HSEsol run on orthorhombic AuRbTe [Cmcm] finished: magnetic moment = 0.00 μB/formula unit
r²SCAN run on cubic FeMnRb₂C₆N₆ [Fm-3m] (remark: another spin order may be lower) finished: magnetic moment = 1.00 μB/formula unit
r2SCAN+U run on tetragonal FeKI₄ [P4/nbm] finished: magnetic moment = 0.00 μB/formula unit
r²SCAN run on orthorhombic TiPuAgS₄ [Imma] finished: magnetic moment = 5.00 μB/formula unit
r²SCAN run on orthorhombic AlInF₄ [Pmc2₁] finished: magnetic moment = 0.00 μB/formula unit
HSE run on triclinic PtNi₃Pd₈ [P1] (remark: another spin order may be lower) finished: magnetic moment = 6.37 μB/formula unit
LDA (VWN) run on MnAu3 [P63/mmc] (remark: not the ground state) finished: magnetic moment = 4.28 μB/formula unit
r²SCAN run on monoclinic Sc₂O₂Te [C2/c] finished: magnetic moment = 0.00 μB/formula unit
r2SCAN+rVV10 run on orthorhombic Ti₂ClF₅ [Amm2] finished: magnetic moment = 2.0 μB/formula unit
r²SCAN run on CaPd2Si2 [I4/mmm] finished: magnetic moment = 0.00 μB/formula unit
GGA-PBE run on tetragonal AlRh₅Hf₂B₂ [P4/mbm] finished: magnetic moment = 0.00 μB/formula unit
B3LYP run on orthorhombic TaThN₃ [Pnma] finished: magnetic moment = 0.00 μB/formula unit
r2SCAN+U run on orthorhombic Ti₅Ba₂O₉ [Pmm2] finished: magnetic moment = 0.00 μB/formula unit
r²SCAN run on tetragonal Hf₄N₅ [I4/m] finished: magnetic moment = 0.00 μB/formula unit
r2SCAN+rVV10 run on Hg4Se3S [P3221] finished: magnetic moment = 0.00 μB/formula unit
GGA-PBE run on tetragonal Al₂NiMn [P4/mmm] finished: magnetic moment = 2.15 μB/formula unit
r²SCAN run on orthorhombic Al₅Mn₆V [Immm] finished: magnetic moment = 17.54 μB/formula unit
r2SCAN+U+rVV10 run on Mn3F8 [P2] finished: magnetic moment = 13.00 μB/formula unit
r2SCAN+U run on monoclinic Cu₂As₂O₇ [C2/c] finished: magnetic moment = 0.00 μB/formula unit
r²SCAN run on orthorhombic GaZrAg₂ [Pmm2] finished: magnetic moment = 0.00 μB/formula unit
HSE run on triclinic Sc₃AuO₆ [P-1] finished: magnetic moment = 0.00 μB/formula unit
GGA-PBE run on monoclinic BPO₃F₂ [Cc] finished: magnetic moment = 0.00 μB/formula unit
r2SCAN+rVV10 run on Ba2BePaS5 [P21] finished: magnetic moment = 0.00 μB/formula unit
GGA-PBEsol run on hexagonal Sn₂Ir₂LuLi [P6₃/mmc] finished: magnetic moment = 0.00 μB/formula unit
r²SCAN run on tetragonal SnZrBaO₅ [P4/nmm] finished: magnetic moment = 0.00 μB/formula unit
r2SCAN+rVV10 run on NbBO4 [I41/amd] finished: magnetic moment = 0.00 μB/formula unit
HSE run on monoclinic Fe₂Te [C2/m] (remark: another spin order may be lower) finished: magnetic moment = 5.90 μB/formula unit
r2SCAN+rVV10 run on Cs4AgI3 [Pm-3m] finished: magnetic moment = 0.00 μB/formula unit
HSEsol run on Ca2Si3O8 [P21/c] finished: magnetic moment = 0.00 μB/formula unit
r2SCAN+rVV10 run on hexagonal KRbF₂ [P6₃/mmc] finished: magnetic moment = 0.00 μB/formula unit
r²SCAN run on orthorhombic Bi₂SrBa [Pmma] finished: magnetic moment = 0.00 μB/formula unit
r²SCAN run on tetragonal Ni₅CoPtRu [P4/mmm] (remark: another spin order may be lower) finished: magnetic moment = 8.39 μB/formula unit